alpha-Ga2O3 (space group R-3c)
functional: r2SCAN meta-GGA
Frohlich mass (hole): 2.1 mₑ
Fröhlich-model mass m* of conduction electrons: 0.26 mₑ